First-principles data

rev-vdW-DF2 gives rock-salt CaS [Fm-3m] a crystallographic density D<sub>x</sub> of 2.64 g/cm3. Experimentally, it has a density of 2.602 g/cm³ (rock salt, 298 K, X-ray density).
r2SCAN+U predicts that BaSrCo<sub>2</sub>O<sub>5</sub> [No. 47] has a crystallographic density D<sub>x</sub> of 5.90 g/cm3.
GGA-PBE predicts that ZrGeSb [No. 129] has a crystallographic density D<sub>x</sub> of 7.39 g/cm3, an energy above the convex hull of competing phases of -13 meV/atom, a cohesive energy of 4.81 eV/atom and an electronic DOS g(E<sub>F</sub>) of 0.34 per eV per atom.
r²SCAN gives Mn<sub>2</sub>NiCuAs<sub>2</sub> [No. 31] a crystallographic density D<sub>x</sub> of 7.32 g/cm3, a cohesive energy of 3.76 eV/atom and an electronic DOS g(E<sub>F</sub>) of 0.434 per eV per atom.
r2SCAN+rVV10 predicts that CsScSnSe<sub>4</sub> [No. 6] has a crystallographic density D<sub>x</sub> of 4.48 g/cm3, an energy above the convex hull of competing phases of 33 meV/atom and a cohesive energy of 4.01 eV/atom.
r²SCAN gives SrNi<sub>3</sub>Ga<sub>2</sub> [No. 191] a crystallographic density D<sub>x</sub> of 7.14 g/cm3, an energy above the convex hull of competing phases of -14 meV/atom, a cohesive energy of 3.96 eV/atom and an electronic DOS g(E<sub>F</sub>) of 0.25 per eV per atom.
r2SCAN+rVV10 gives AgBi(CO3)2 [R-3] a crystallographic density D<sub>x</sub> of 5.66 g/cm3, an energy above the convex hull of competing phases of 20 meV/atom and a cohesive energy of 5.08 eV/atom.
r2SCAN+rVV10 predicts that KPb2Br5 [I4/mcm] has a crystallographic density D<sub>x</sub> of 5.75 g/cm3, an energy above the convex hull of competing phases of -10 meV/atom and a cohesive energy of 3.12 eV/atom. In the lab, KPb2Br5 (monoclinic, P21/c) shows a density of 5.619 g/cm³.
r²SCAN gives the magnesium manganese hydride Mg₂MnH₇ [Pmmn] a crystallographic density D<sub>x</sub> of 2.54 g/cm3, an energy above the convex hull of competing phases of 7 meV/atom and a cohesive energy of 2.51 eV/atom.
rev-vdW-DF2 predicts that Ba<sub>3</sub>GeSeS<sub>4</sub> [No. 160] has a crystallographic density D<sub>x</sub> of 4.32 g/cm3.
r²SCAN predicts that Na<sub>2</sub>Be(CO<sub>3</sub>)<sub>2</sub> [No. 5] has a crystallographic density D<sub>x</sub> of 2.29 g/cm3 and a cohesive energy of 5.45 eV/atom.
r²SCAN gives P<sub>4</sub>S [No. 38] a crystallographic density D<sub>x</sub> of 2.08 g/cm3, an energy above the convex hull of competing phases of -7 meV/atom and a cohesive energy of 3.39 eV/atom.
r2SCAN+rVV10 gives Cs2AgIrCl6 [Fm-3m] a crystallographic density D<sub>x</sub> of 4.99 g/cm3, an energy above the convex hull of competing phases of -16 meV/atom and a cohesive energy of 3.46 eV/atom.
r2SCAN+U gives KFe<sub>3</sub>O<sub>6</sub> [No. 12] a crystallographic density D<sub>x</sub> of 3.48 g/cm3 and an energy above the convex hull of competing phases of 100 meV/atom.
r²SCAN predicts that CuZnGaS<sub>3</sub> [No. 21] has a crystallographic density D<sub>x</sub> of 4.32 g/cm3 and a cohesive energy of 3.64 eV/atom.
r²SCAN gives Ti<sub>2</sub>Os [No. 164] a crystallographic density D<sub>x</sub> of 10.35 g/cm3, a cohesive energy of 6.39 eV/atom and an electronic DOS g(E<sub>F</sub>) of 0.469 per eV per atom.
r²SCAN predicts that Zn<sub>14</sub>I<sub>2</sub>O<sub>21</sub> [No. 147] has a crystallographic density D<sub>x</sub> of 6.32 g/cm3, a cohesive energy of 3.43 eV/atom and an electronic DOS g(E<sub>F</sub>) of 0.103 per eV per atom.
r²SCAN gives Zn(CN)2 [P-43m] a crystallographic density D<sub>x</sub> of 1.91 g/cm3, an energy above the convex hull of competing phases of 284 meV/atom and a cohesive energy of 5.09 eV/atom. Measurements on it find a density of 1.852 g/cm³ (C3, cubic).
r2SCAN+rVV10 predicts that HfNF [No. 166] has a crystallographic density D<sub>x</sub> of 9.19 g/cm3 and a cohesive energy of 6.89 eV/atom.
r²SCAN predicts that Y<sub>4</sub>Ni<sub>3</sub>Si<sub>4</sub> [No. 187] has a crystallographic density D<sub>x</sub> of 5.10 g/cm3, an energy above the convex hull of competing phases of 188 meV/atom, a cohesive energy of 5.13 eV/atom and an electronic DOS g(E<sub>F</sub>) of 0.34 per eV per atom.
r²SCAN gives Cl₃Cs₂I₃Th [P3] a crystallographic density D<sub>x</sub> of 4.14 g/cm3 and a cohesive energy of 3.71 eV/atom.
r2SCAN+rVV10 gives the strontium uranium fluoride Sr₂UF₈ [I4/mmm] a crystallographic density D<sub>x</sub> of 5.01 g/cm3 and a cohesive energy of 5.67 eV/atom.
r2SCAN+rVV10 gives Sr<sub>2</sub>V<sub>3</sub>O<sub>9</sub> [No. 4] a crystallographic density D<sub>x</sub> of 4.22 g/cm3, an energy above the convex hull of competing phases of 9 meV/atom and a cohesive energy of 6.15 eV/atom.
GGA-PBE gives LiI [No. 225] a crystallographic density D<sub>x</sub> of 4.07 g/cm3, an energy above the convex hull of competing phases of 39 meV/atom and a cohesive energy of 2.66 eV/atom. Measurements on it find a density of 4.061 g/cm³ (NaCl structure, 298 K, X-ray density, X-ray diffraction) and a cohesive energy of 544 kJ/mol, or 2.82 eV per atom (sum over several changes of state).